Compound & Space group & Method & Result \\
\hline
Co$_3$CuInBi & P3m1, trigonal & SevenNet-l3i5 (machine-learned potential) & conventional cell volume 89.43 Å³; number of formula units Z 1 \\
ZrTiSe$_4$ & C2/m, monoclinic & LDA & volume of the conventional unit cell (24 atoms) 545.3 Å³ \\